First-principles data

[r2SCAN+U] RbRa2Ni2F9 (R3m): Cv (T = 50 K) = 85 J/(mol K), Cv (T = 100 K) = 185 J/(mol K), Cv (T = 200 K) = 280 J/(mol K), Cv (T = 298 K) = 314 J/(mol K), Cv (T = 600 K) = 339 J/(mol K), Cv (T = 1000 K) = 346 J/(mol K)
[r2SCAN, harmonic, at constant volume] In4SnS4 (Pa-3): C_v (r2SCAN, harmonic, T = 298 K) = 208.8 J/(mol K)
[r2SCAN+rVV10] ZnSiP (Cm): Cv (T = 50 K) = 17.1 J/(mol K), Cv (T = 100 K) = 33.6 J/(mol K), Cv (T = 200 K) = 55.2 J/(mol K), Cv (T = 298 K) = 64.2 J/(mol K), Cv (T = 600 K) = 72.0 J/(mol K), Cv (T = 1000 K) = 73.8 J/(mol K)
[DFT (r2SCAN)] MoNb3 (#225): ΔE_hull = 21 meV/atom, atomization energy per atom = 6.29 eV per atom, DOS at the Fermi level = 1.08 per eV per atom, Sommerfeld parameter γ from the bare DOS at E_F = 10.16 mJ/(mol K²), calculated density = 9.00 g/cm^3; vs expt.: Nb0.75Mo0.25 (alloy, bcc, Im-3m): Sommerfeld coefficient = 4.52 mJ/(mol K²)
[PBEsol+DMFT] CoNb2 (#140): coefficient of the T-linear term in the electronic heat capacity = 7.167 mJ/(mol K²)
[DFT (r2SCAN)] GaMn2Se4 (#227): ΔE_hull = 35 meV/atom, atomization energy per atom = 3.54 eV per atom, DOS at the Fermi level = 0.29 per eV per atom, Sommerfeld parameter γ from the bare DOS at E_F = 4.83 mJ/(mol K²), calculated density = 5.29 g/cm^3
[PBEsol+DMFT] ruthenium(III) oxide (Ru2O3) (#167): coefficient of the T-linear term in the electronic heat capacity = 8.850 mJ/(mol K²)
[a learned potential, harmonic, at constant volume, without any electrons' part, on a structure that the potential relaxed and DFT didn't] ordered In0.5Ga0.5AlO3 (#15): harmonic phonon heat capacity at 298 K calculated with a machine-learned potential = 86.0 J/(mol K)
[r2SCAN+rVV10] Sr3InP3 (Pnma): Cv (T = 50 K) = 56.0 J/(mol K), Cv (T = 100 K) = 113.4 J/(mol K), Cv (T = 200 K) = 153.3 J/(mol K), Cv (T = 298 K) = 164.5 J/(mol K), Cv (T = 600 K) = 172.2 J/(mol K), Cv (T = 1000 K) = 173.6 J/(mol K)
[DFT (r2SCAN)] GaLuB2O6 (#148): mean coefficient of linear thermal expansion at room temperature = 4.483 ppm/°C, mode-averaged Grüneisen parameter at room temperature = 0.915, isobaric heat capacity C_p at room temperature = 157.4 J/(mol K), 298.15 K entropy = 148.5 J/(mol K)
[r2SCAN+rVV10] C7H7NO6Zn (#15): Cv (T = 50 K) = 46 J/(mol K), Cv (T = 100 K) = 106 J/(mol K), Cv (T = 200 K) = 183 J/(mol K), Cv (T = 298 K) = 242 J/(mol K), Cv (T = 600 K) = 370 J/(mol K), Cv (T = 1000 K) = 447 J/(mol K)
[DFT (r2SCAN)] Ir3La3Si7 (#38): ΔE_hull = 4 meV/atom, atomization energy per atom = 6.03 eV per atom, DOS at the Fermi level = 0.40 per eV per atom, Sommerfeld parameter γ from the bare DOS at E_F = 12.1 mJ/(mol K²), calculated density = 8.03 g/cm^3, heat of formation with spin-orbit effects included = -0.958 eV per atom
[DFT (r2SCAN)] InCuNiSc (#216): ΔE_hull = 37 meV/atom, atomization energy per atom = 4.13 eV per atom, DOS at the Fermi level = 0.57 per eV per atom, Sommerfeld parameter γ from the bare DOS at E_F = 5.36 mJ/(mol K²), calculated density = 7.51 g/cm^3
[r2SCAN+rVV10] ordered SnTe0.5Se0.5 (#166): atomization energy per atom = 3.38 eV per atom, DOS at the Fermi level = 0.006 per eV per atom, Sommerfeld parameter γ from the bare DOS at E_F = 0.030 mJ/(mol K²), calculated density = 6.32 g/cm^3, heat of formation with spin-orbit effects included = -0.338 eV per atom
[DFT (r2SCAN)] Sc6Co2Au (Immm): ΔE_hull = 43 meV/atom, atomization energy per atom = 4.44 eV per atom, DOS at the Fermi level = 0.84 per eV per atom, Sommerfeld parameter γ from the bare DOS at E_F = 17.82 mJ/(mol K²), calculated density = 5.56 g/cm^3, heat of formation with spin-orbit effects included = -0.340 eV per atom
[r2SCAN, harmonic] Ga4Ru3Ni (#47): ω_upper/ω_lower of the lowest phonon gap (r2SCAN, 1 if none) = 1, r2SCAN zero-point vibrational energy = 32.3 meV/atom, vib. entropy (298 K, r2SCAN) = 253.6 J/(mol K)
[PBEsol+DMFT] NiCoIr2 (#119): coefficient of the T-linear term in the electronic heat capacity = 14.436 mJ/(mol K²)
[DFT (r2SCAN)] GaIr4Y4 (#12): ΔE_hull = 10 meV/atom, atomization energy per atom = 6.21 eV per atom, DOS at the Fermi level = 0.52 per eV per atom, Sommerfeld parameter γ from the bare DOS at E_F = 10.98 mJ/(mol K²), calculated density = 10.52 g/cm^3, heat of formation with spin-orbit effects included = -0.884 eV per atom
[DFT (r2SCAN)] Ni21Er2B6 (#225): ΔE_hull = 0.0 meV/atom, DOS at the Fermi level = 0.51 per eV per atom, Sommerfeld parameter γ from the bare DOS at E_F = 35.1 mJ/(mol K²), calculated density = 9.23 g/cm^3, total magnetic moment μ_tot excluding 4f electrons = 1 μB per formula unit
[DFT (r2SCAN)] Au2AsP2 (#12): ΔE_hull = 0.0 meV/atom, atomization energy per atom = 3.45 eV per atom, DOS at the Fermi level = 0.01 per eV per atom, Sommerfeld parameter γ from the bare DOS at E_F = 0.10 mJ/(mol K²), calculated density = 8.78 g/cm^3, heat of formation with spin-orbit effects included = -0.156 eV per atom
[DFT (r2SCAN)] Cu3LaS3 (#148): S_vib at 50 K = 30.8 J/(mol K), S_vib at 100 K = 89.6 J/(mol K), S_vib at 200 K = 182.0 J/(mol K), S_vib at 298 K = 245.0 J/(mol K), S_vib at 600 K = 362.6 J/(mol K), S_vib at 1000 K = 450.8 J/(mol K)
[PBEsol+DMFT] Fe4Sr2GeP3 (#38), applied [100]–[010] shear of +2.25%: coefficient of the T-linear term in the electronic heat capacity = 17.74 mJ/(mol K²)
[r2SCAN+rVV10] Ca2BiS (R-3m): ΔE_hull = 88 meV/atom, atomization energy per atom = 4.14 eV per atom, DOS at the Fermi level = 0.34 per eV per atom, Sommerfeld parameter γ from the bare DOS at E_F = 3.24 mJ/(mol K²), calculated density = 4.86 g/cm^3, heat of formation with spin-orbit effects included = -1.631 eV per atom
[DFT (r2SCAN)] Ag3Sb(s): relative volume of formation = -6.73 %, enthalpy of formation = 16.92 kJ/mol, E_hull (compound itself excluded from the hull) = 16.92 kJ/mol, Young modulus = 53.700 GPa, bulk modulus = 83.6 GPa, shear modulus of elasticity = 19.3 GPa
[r2SCAN+rVV10] CuNiSr2 (#194): ΔE_hull = 24 meV/atom, atomization energy per atom = 3.24 eV per atom, DOS at the Fermi level = 0.80 per eV per atom, Sommerfeld parameter γ from the bare DOS at E_F = 7.56 mJ/(mol K²), calculated density = 4.20 g/cm^3
[DFT (r2SCAN)] IrLuRa2O6 (#225): ΔE_hull = 0.0 meV/atom, atomization energy per atom = 5.70 eV per atom, DOS at the Fermi level = 0.30 per eV per atom, Sommerfeld parameter γ from the bare DOS at E_F = 7.1 mJ/(mol K²), calculated density = 10.35 g/cm^3, heat of formation with spin-orbit effects included = -2.565 eV per atom
[DFT (PBEsol)] half-Heusler BiMgLi (#216): lowest zone-center optical phonon frequency (negative if imaginary) = 200.4 cm^-1, mean coefficient of linear thermal expansion at room temperature = 17.10 ppm/°C, mode-averaged Grüneisen parameter at room temperature = 1.160, isobaric heat capacity C_p at room temperature = 70.95 J/(mol K), 298.15 K entropy = 105.18 J/(mol K)
[DFT (r2SCAN)] PdRhHf4 (#65): ΔE_hull = 0.0 meV/atom, atomization energy per atom = 6.41 eV per atom, DOS at the Fermi level = 0.59 per eV per atom, Sommerfeld parameter γ from the bare DOS at E_F = 8.40 mJ/(mol K²), calculated density = 13.51 g/cm^3, heat of formation with spin-orbit effects included = -0.581 eV per atom
[DFT (r2SCAN)] La2YRhPd2Sn3 (Amm2): ΔE_hull = 12 meV/atom, atomization energy per atom = 4.92 eV per atom, DOS at the Fermi level = 0.36 per eV per atom, Sommerfeld parameter γ from the bare DOS at E_F = 7.74 mJ/(mol K²), calculated density = 8.34 g/cm^3, heat of formation with spin-orbit effects included = -0.981 eV per atom
[PBEsol+DMFT] Nb6MnAl (Pm-3): coefficient of the T-linear term in the electronic heat capacity = 13.752 mJ/(mol K²)
[PET-OMat, harmonic, at constant volume, on a structure that the potential relaxed and DFT didn't] Ni3Ti2ZrAs (#25): harmonic phonon heat capacity at 298 K calculated with a machine-learned potential = 162.4 J/(mol K)
[DFT (r2SCAN)] IrBa2O4 (#139): ΔE_hull = 14 meV/atom, atomization energy per atom = 5.35 eV per atom, DOS at the Fermi level = 0.38 per eV per atom, Sommerfeld parameter γ from the bare DOS at E_F = 6.23 mJ/(mol K²), calculated density = 8.20 g/cm^3, heat of formation with spin-orbit effects included = -2.150 eV per atom